Calculated properties

crystal & symmetry & system & functional & remark & result & observed \\
\hline
La3Sc2P4As & Immm & - & PBEsol & - & DOS near EF (about ±0.4 eV) 0.198 states/eV per atom; VRH shear modulus G 46.10 GPa; Hill Young's modulus EH 115.9 GPa; highest Γ-point phonon frequency of the simulation cell 308.1 cm^-1; mixing energy relative to La5P4As and Sc5P4As in the Immm structure 117.1 meV/atom; Poisson's ratio (Hill) 0.258 & - \\
half-Heusler TaRuSb (110) covered by tetragonal Sn (110) & - & - & r2SCAN+rVV10 & this method failed a lab check: work of separation & ideal work of separation 2.17 J m⁻² & - \\
TlMnGeSe3 & #11 & - & r2SCAN+rVV10 & - & EFG tensor eigenvalue Vzz for Tl -7.15 ×10²¹ V/m²; (Vxx − Vyy)/Vzz at the Tl site 0.12; EFG tensor eigenvalue Vzz for Mn 2.44 ×10²¹ V/m²; (Vxx − Vyy)/Vzz at the Mn site 0.24; unsigned quadrupole coupling constant (QCC) of Mn 19.5 MHz; highest-frequency Mn NQR line 5.78 MHz & - \\
ordered Hg0.5Zn0.5S & #8 & substitutional N on the S site, site 2a at 0.93 0 0.32 & r2SCAN with HSE06 band edges & - & (3+/2+) thermodynamic transition level above the valence band edge 0.18 eV; (3+/2+) thermodynamic transition level below the conduction band edge 1.35 eV & - \\
non-crystalline Si0.69Al0.25Sc0.06OxNy (N/(N+O) = 0.37) & - & - & HSE06 & a learned potential made the glass & computed bandgap energy with band tails included 4.190 eV & - \\
BiNbO4 & Pnna & interstitial Ga & the study of a defect (r2SCAN, against HSE06's band edges) & - & formation energy of the defect with the Fermi level at mid-gap, under growth conditions that favour it 0.10 eV; formation energy of the interstitial with the Fermi level at midgap, referenced to the pure element -1.47 eV & - \\
fluorite CaF2 (111) covered by γ′-Cu3Al (100) & - & - & r2SCAN+rVV10 & - & shortest interfacial contact distance 1.89 Å; interface dipole (ID) 1.51 eV & - \\
CaRhCl6 & #148 & +2.25% shear strain between [0001] and [11-20] & r²SCAN & - & DOS near EF (about ±0.2 eV) 0.804 states/eV per atom; energy difference ΔE with respect to the unstrained lattice 0.745 meV/atom; shearing stress 0.447 GPa & - \\
La2Pt3Cu & #69 & - & r²SCAN & - & 3d orbital population per Cu atom (occupied states) 9.7; occupied Cu 3d band center relative to the Fermi level -2.90 eV & - \\
Li6Gd2UN6 & P-31m & - & r²SCAN & - & EFG tensor eigenvalue Vzz for Li -0.118 ×10²¹ V/m²; (Vxx − Vyy)/Vzz at the Li site 0.89; unsigned quadrupole coupling constant (QCC) of Li 0.114 MHz; highest-frequency Li NQR line 0.064 MHz; EFG tensor eigenvalue Vzz for Gd 13.2 ×10²¹ V/m²; (Vxx − Vyy)/Vzz at the Gd site 0.00 & - \\
RaZrV2O8 & #164 & - & r²SCAN & - & electron band mass 1.40 m₀ & - \\
Ir2AgGa2 & #127 & - & r²SCAN & - & Drude plasma energy ħΩ_p 4.65 eV; RMS Fermi velocity 5.76 ×10⁵ m/s; ρ0 × λ 14.3 ×10⁻¹⁶ Ω m²; minimum unscreened plasma frequency 4.49 eV; max. plasma freq. 4.94 eV; resistivity–mean free path product along the best axis 11.6 ×10⁻¹⁶ Ω m² & - \\
Ba2SrSnO & #74 & (121) slab, terminated by Ba (out of BaSr) over Sr (out of BaSr) and Ba2Sn2O2 & r2SCAN+rVV10 & - & vertical relaxation of surface barium (negative towards the centre of the slab) -0.13 Å & - \\
Sc4Ti3O12 & P1 & - & r²SCAN & - & F_vib(50 K) 72 meV/atom; F_vib(100 K) 71 meV/atom; F_vib(200 K) 64 meV/atom; F_vib(298 K) 51 meV/atom; F_vib(600 K) -25 meV/atom; F_vib(1000 K) -181 meV/atom & - \\
YSc2InN & #123 & - & r²SCAN & - & compression modulus 104 GPa & - \\
CsRb2PbBr5 & #71 & - & r2SCAN+rVV10 & - & ΔE_hull 55 meV/atom; cohesion energy 3.10 eV/atom; volumetric mass density 3.98 g/cm^3; formation energy per atom including spin-orbit coupling -1.628 eV/atom & - \\
Rb2KAgCl4 & Cmcm & - & r2SCAN+rVV10 & - & 4p orbital population per Rb atom (occupied states) 6.0; centre of gravity of the occupied Rb 4p states with respect to the top of the valence band -8.84 eV; 3p orbital population per K atom (occupied states) 6.0; centre of gravity of the occupied K 3p states with respect to the top of the valence band -12.12 eV; 4d orbital population per Ag atom (occupied states) 9.9; centre of gravity of the occupied Ag 4d states with respect to the top of the valence band -1.63 eV & - \\
TiCoNiSi & #216 & - & r²SCAN & - & dip position in the reflection spectrum 620 nm; reflectance R(λ_dip) 38 % & - \\
SiHBr3 & P63 & at 2 GPa & HSE06+BSE & - & binding energy Eb of the lowest-energy direct exciton 1.336 eV; lowest bright exciton energy 4.787 eV; refractive index n at 589 nm with electron-hole interaction 1.960 & - \\
BaAgAl2Si & #44 & - & PBEsol & without LO-TO splitting & maximum zone-center phonon frequency (no LO-TO splitting) 330 cm^-1 & - \\
rhombohedral NaYS2 (10-14) covered by L12 ScRh3 (110), coincidence cell 2 & - & - & r2SCAN+rVV10 & - & shortest interfacial contact distance 2.30 Å; interface dipole (ID) 0.902 eV & - \\
K3La2YO6 & C2/m & - & r²SCAN & - & average K Bader charge 0.81 e; average La Bader charge 2.04 e; average Y Bader charge 2.17 e; average O Bader charge -1.44 e & - \\
cesium diuranate (Cs2U2O7) & #12 & - & r²SCAN & - & ΔE_hull 7 meV/atom; cohesion energy 5.96 eV/atom; volumetric mass density 6.48 g/cm^3; formation energy per atom including spin-orbit coupling -3.061 eV/atom & formation enthalpy -3220 kJ/mol (298.15 K) \\
HoRuSi & #62 & - & r²SCAN & - & PDOS(EF) of holmium 5d orbitals per eV per atom of Ho 0.73; PDOS(EF) of ruthenium 4d orbitals per eV per atom of Ru 0.82; PDOS(EF) of silicon 3p orbitals per eV per atom of Si 0.50 & - \\